GW (G₀W₀@HSE06) gives Cs5AgO2Te [#123] a calculated smallest direct gap of 2.502 eV.